HgCd<sub>3</sub>S<sub>4</sub> (space group P-43m)
functional: DFT (r2SCAN)
temperature derivative of the valence band maximum energy at 300 K without thermal expansion: 0.11 meV/K
zero-point shift ΔE<sub>VBM</sub> without lattice expansion: 44 meV
VBM renormalization at 300 K without thermal expansion: 64 meV

cubic boron nitride
functional: DFT (r2SCAN)
temperature derivative of the valence band maximum energy at 300 K without thermal expansion: 0.05 meV/K
zero-point shift ΔE<sub>VBM</sub> without lattice expansion: 209 meV
VBM renormalization at 300 K without thermal expansion: 214 meV